Computed values

C4H10N4O6 (P21/c, no. 14) / r²SCAN+rVV10 / splitting of the top two valence bands 0.00 eV